{"formula": "AuS2O6F2", "sg": "P-1", "xc": "r2SCAN+rVV10", "C44 [GPa]": 14.2, "C55 [GPa]": 7.2, "C66 [GPa]": 9.1, "C14 [GPa]": 6.0, "C15 [GPa]": 1.9, "C16 [GPa]": -0.7}
{"formula": "C14H8N2", "sg": "P21", "case": "under 1.5 GPa", "xc": "r2SCAN+rVV10", "remark": "doubtful: this method may have relaxed the cell to another structure than the given one", "electron effective mass [m_0]": 2.10}
{"formula": "Pnma Ni2Si(100) on I-42d CuInS2(101)", "xc": "r2SCAN+rVV10 with HSE06 band edges", "remark": "this method failed a lab check: a barrier's change between two metals on one substrate", "n-type SBH [eV]": 0.46, "p-type SBH [eV]": 0.73}
{"formula": "MgZrAgIn", "sg": "Pmmm", "xc": "DFT (r2SCAN)", "mean imaginary part of the interband dielectric function from 800 to 2500 nm": 24}
{"formula": "Ca2TiO4", "sg": "Pnma", "case": "(010) surface, ending in half a plane of Ca over O, from the bulk band edges", "xc": "hybrid DFT (HSE06)", "E_vac − E_VBM [eV]": 6.50}
{"formula": "Y5In4", "sg": "P63/mcm", "xc": "DFT (r2SCAN)", "log-log slope of magnetic moment versus volume": 0.90, "bulk modulus [GPa]": 57.6}
{"formula": "Sn2Pt3Mg2", "sg": "R3m", "xc": "DFT (r2SCAN)", "calculated band-gap energy [eV]": 0.00}
{"formula": "amorphous Ta72Hf15Zr13 oxide", "xc": "r2SCAN+rVV10", "remark": "a learned potential made the glass", "average BEC of Hf [e]": 5.43, "average BEC of O [e]": -2.51, "average BEC of Ta [e]": 6.17, "average BEC of Zr [e]": 5.42}
{"formula": "AgSr2Sb", "sg": "Fm-3m", "xc": "r2SCAN shifted to the HSE06 gap + spin-orbit coupling", "optical absorption coefficient for vertical transitions at a wavelength of 589 nm [per μm]": 27, "ideal solar cell efficiency η (thickness L = 0.5 μm, direct absorption) [%]": 3.8}
{"formula": "bcc tungsten (110) on top of cubic potassium hexachloropalladate(IV) (111)", "xc": "r2SCAN+rVV10", "remark": "this method failed a lab check: work of separation", "work of separation (WoS) [J m⁻²]": 1.85}
{"formula": "Fr3Sb", "sg": "Fm-3m", "xc": "r2SCAN + spin-orbit coupling", "magnitude of the valence-band spin splitting [meV]": 0.00, "linear spin-splitting coefficient for holes [eV Å]": 0.00, "conduction band spin-splitting energy [meV]": 0.00, "conduction-band spin-splitting coefficient α [eV Å]": 0.00}
{"formula": "SrWSiN4", "sg": "Pca21", "xc": "DFT (r2SCAN)", "average volume per atom [Å³ per atom]": 16.1}
{"formula": "GaMgAgSe3", "sg": "Cm", "case": "Al atom occupying a Mg lattice site (Al(Mg)), defect formation energy minimized over growth conditions", "xc": "r2SCAN+rVV10 with HSE06 band edges", "defect formation energy ΔHD,q (q = +1, EF = EV) [eV]": -0.43, "defect formation energy ΔHD,q (q = 0, EF = EV) [eV]": 0.84, "defect formation energy ΔHD,q (q = -1, EF = EV) [eV]": 2.90}
{"formula": "Zr3HfSb2", "sg": "P-4m2", "xc": "DFT (r2SCAN)", "remark": "metallic, and in good metals electrons carry most of the heat", "bulk-to-shear modulus ratio": 3.67, "longitudinal sound velocity [km s⁻¹]": 4.31, "transverse wave speed cT [km s⁻¹]": 1.93, "Debye-averaged speed of sound [km s⁻¹]": 2.18, "ΘD [K]": 230, "minimum lattice thermal conductivity [W/(m·K)]": 0.57}
{"formula": "AgPd5Ba12", "sg": "C2/m", "xc": "r2SCAN+rVV10", "plasma frequency [eV]": 2.02, "rms band velocity at the Fermi level [×10⁵ m/s]": 3.55, "ρ0λ product [×10⁻¹⁶ Ω m²]": 44.6, "lowest free-carrier plasma energy [eV]": 1.79, "maximum Drude plasma frequency [eV]": 2.42, "ρλ along the most favorable axis [×10⁻¹⁶ Ω m²]": 32.9}
{"formula": "GaZr4P(112) surface", "sg": "P4/mcc", "xc": "r2SCAN+rVV10", "γ_surf [J m⁻²]": 2.11}
{"formula": "AuIr2Mg8", "sg": "C2/m", "xc": "DFT (r2SCAN)", "spectral width of the indefinite-permittivity range [eV]": 0.00, "mean imaginary part of the interband dielectric function from 800 to 2500 nm": 39}
{"formula": "AlAu2Sc3", "sg": "P4/mmm", "xc": "DFT (r2SCAN)", "principal component of the electric field gradient at the aluminum site [×10²¹ V/m²]": -0.34, "EFG asymmetry parameter η at the Al site": 0.00, "size of the Al NMR quadrupolar coupling CQ [MHz]": 1.19, "maximum aluminum nuclear quadrupole resonance (NQR) frequency [MHz]": 0.358}
{"formula": "Ni2BaS3", "sg": "P41212", "xc": "DFT (r2SCAN)", "size of the Ni NMR quadrupolar coupling CQ [MHz]": 38.7, "maximum nickel nuclear quadrupole resonance (NQR) frequency [MHz]": 20.8}
{"formula": "Al3InAu2", "sg": "P-4m2", "case": "neutral Au interstitial (Au(i)), 24-atom host supercell", "xc": "vdW-DF-cx", "DOS within ~0.4 eV of EF [states/eV per atom]": 0.259}
{"formula": "YCd2PO6", "sg": "R-3", "xc": "DFT (r2SCAN)", "lowest optical phonon frequency at Γ (imaginary shown as negative) [cm^-1]": 71.39}
{"formula": "Ir3RuSr8O16", "sg": "I-4", "case": "193Ir Mössbauer parameters", "xc": "DFT (r2SCAN)", "mean isomer shift δ with respect to metallic iridium [mm/s]": -1.25}
{"formula": "C5H4N2O3S2", "sg": "P-1", "case": "at 2 GPa", "xc": "rVV10", "remark": "doubtful: the cell isn't fully relaxed", "calculated minimum direct energy gap [eV]": 2.139}
{"formula": "La6NiOs2Br3", "sg": "C2/m", "xc": "r2SCAN+rVV10", "plasma frequency [eV]": 2.44, "rms band velocity at the Fermi level [×10⁵ m/s]": 4.11, "ρ0λ product [×10⁻¹⁶ Ω m²]": 36.4, "lowest free-carrier plasma energy [eV]": 0.77, "maximum Drude plasma frequency [eV]": 2.95, "ρλ along the most favorable axis [×10⁻¹⁶ Ω m²]": 25.2}